Calculations on Sr2BiIn3O8 (R3m) with r²SCAN shifted to the HSE06 gap yield a long-wavelength index of refraction of 2.01, a clamped-ion dielectric permittivity ε(∞) of 4.04, a n at 589 nm of 2.08, a zero-frequency electronic birefringence Δn(0) of 0.039, a birefringence Δn at 589 nm of 0.032 and a constringence of 18.
Calculations on NpOF3 (C2/m) with r²SCAN+rVV10 shifted to the HSE06 gap yield a long-wavelength index of refraction of 1.74, a clamped-ion dielectric permittivity ε(∞) of 3.03, a n at 589 nm of 1.77, a zero-frequency electronic birefringence Δn(0) of 0.337, a birefringence Δn at 589 nm of 0.361 and a constringence of 36.
With r²SCAN+rVV10 shifted to the HSE06 gap, we obtain for C7H4O2ClF (P-1) a long-wavelength index of refraction of 1.80, a clamped-ion dielectric permittivity ε(∞) of 3.26, a n at 589 nm of 1.86, a zero-frequency electronic birefringence Δn(0) of 0.492, a birefringence Δn at 589 nm of 0.554 and a constringence of 20.
Calculations on C26H32N4O8Zn (P-1) with r²SCAN+rVV10 shifted to the HSE06 gap yield a long-wavelength index of refraction of 1.71, a clamped-ion dielectric permittivity ε(∞) of 2.92, a n at 589 nm of 1.75, a zero-frequency electronic birefringence Δn(0) of 0.276, a birefringence Δn at 589 nm of 0.314 and a constringence of 26.
Calculations on C2H4Cl2 (Pnma) with r²SCAN+rVV10 shifted to the HSE06 gap yield a long-wavelength index of refraction of 1.64, a clamped-ion dielectric permittivity ε(∞) of 2.68, a n at 589 nm of 1.65, a zero-frequency electronic birefringence Δn(0) of 0.157, a birefringence Δn at 589 nm of 0.166 and a constringence of 58.
Calculations on BaAlSiH (P3m1) with r²SCAN shifted to the HSE06 gap yield a long-wavelength index of refraction of 3.40, a clamped-ion dielectric permittivity ε(∞) of 11.6, a n at 589 nm of 4.20, a zero-frequency electronic birefringence Δn(0) of 0.291, a birefringence Δn at 589 nm of 0.739 and a photon energy at which the direct absorption coefficient reaches 1 μm⁻¹ of 1.64 eV.
With r²SCAN shifted to the HSE06 gap, we obtain for CaPO3 (P21/c) a long-wavelength index of refraction of 1.62, a clamped-ion dielectric permittivity ε(∞) of 2.62, a n at 589 nm of 1.63, a zero-frequency electronic birefringence Δn(0) of 0.044, a birefringence Δn at 589 nm of 0.046 and a constringence of 58.
With r²SCAN shifted to the HSE06 gap, we obtain for Zr3SnO8 (P-43m) a long-wavelength index of refraction of 2.13, a clamped-ion dielectric permittivity ε(∞) of 4.54, a n at 589 nm of 2.17, a constringence of 39, a photon energy at which the direct absorption coefficient reaches 1 μm⁻¹ of 5.84 eV and a computed absorption onset relative to the band gap of 0.06 eV.
With r²SCAN shifted to the HSE06 gap, we obtain for CsAlGeO4 (Imm2) a long-wavelength index of refraction of 1.61, a clamped-ion dielectric permittivity ε(∞) of 2.60, a n at 589 nm of 1.63, a zero-frequency electronic birefringence Δn(0) of 0.008, a birefringence Δn at 589 nm of 0.009 and a constringence of 59.
With r²SCAN+rVV10 shifted to the HSE06 gap, we obtain for C6H8Cl4N4Pd (P21/c) a long-wavelength index of refraction of 1.85, a clamped-ion dielectric permittivity ε(∞) of 3.43, a n at 589 nm of 1.90, a zero-frequency electronic birefringence Δn(0) of 0.393, a birefringence Δn at 589 nm of 0.436 and a constringence of 24.
With r²SCAN+rVV10 shifted to the HSE06 gap, we obtain for CaTeO3 (Pca21) a long-wavelength index of refraction of 1.86, a clamped-ion dielectric permittivity ε(∞) of 3.46, a n at 589 nm of 1.90, a zero-frequency electronic birefringence Δn(0) of 0.079, a birefringence Δn at 589 nm of 0.085 and a constringence of 32.
Calculations on FeOF (P21/c) with r²SCAN+U shifted to the HSE06 gap yield a long-wavelength index of refraction of 1.98, a clamped-ion dielectric permittivity ε(∞) of 3.92, a n at 589 nm of 2.06, a zero-frequency electronic birefringence Δn(0) of 0.135, a birefringence Δn at 589 nm of 0.169 and a constringence of 16.